Simulation summary

crystal  symmetry  system  expt.  functional  remark  computed bandgap energy [eV]
Ga2Al4N5As  Cm  -  -  SOGGA11  -  0.00
α-Bi(SeO3)Cl  -  -  -  HSE06  -  4.59
monoclinic Sr2TaNbO7  Cm  -  -  TPSS  -  4.41
triclinic CaV4O4(PO4)4  P-1  -  -  HSE06  -  1.52
Pd7Ni  Fm-3m  spins ferromagnetic  -  mBEEF  -  0.00
VMo3N4  P63mc  -  -  PBEsol  -  0.00
tetragonal Zr4NiP  P4/mcc  -  -  r2SCAN  -  0.00
triclinic Y3BiO7  P-1  -  -  HSE06  -  3.05
ε-In2S3  -  +3% shear deformation between [0001] and [1-100]  unstrained In2S3 (I41/amd): band gap = 1.96 eV  HSE06  -  1.45
hexagonal ScPt2Sn  P63/mmc  -  -  r²SCAN+D3(BJ)-ATM  -  0.00
rhombohedral Mn4Ni8Ga3Ge  R-3m  -  -  r2SCAN  -  0.00
tetragonal Li2CeSbSe4  I-4m2  -  -  r2SCAN  -  0.00
CdI2-type SiS2  P-3m1  -  -  HSE06+D3  -  2.23
rhombohedral WS2  -  +1.5% shear deformation between [1-100] and [11-20]  unstrained WS2 (3R, R3m): optical gap = 2.07 eV  HSE06+D3(BJ)  -  1.59
Cu2GaTeSe2  Cc  -  -  r2SCAN  -  0.00
rhombohedral Hg2Zn3SSe4  R3m  -  -  HSE06  -  0.93
hexagonal Li4Zn3  P6/mmm  -  -  HSE06  -  0.00
monoclinic Cs3DyF6  C2/m  -  -  r2SCAN  4f levels left out  6.92
titanite-type CaGe2O5  C2/c  +2% isotropic strain within the (001) plane  -  TM  -  2.77
orthorhombic AuAsS  Pca21  -  -  HSE06  -  0.85
tetragonal MnGaSn  I4mm  keeping the MnAlSn lattice  -  PBEsol  doubtful: the gap is so narrow that the bands may be crossed or inverted  0.13
tetragonal ZnGa2Se4  P-42m  -  ZnGa2Se4 (phase not stated): band gap = 2.2 eV (298 K, approximate; structure uncertain)  r²SCAN50  -  4.74
monoclinic Rb3LuF6 (010) surface  C2/m  9.9 Å thick film  -  HISS  -  7.96
gamma-CuBr  F-43m  at the r2SCAN geometry  band gap = 3.08 eV  CAM-B3LYP  -  5.08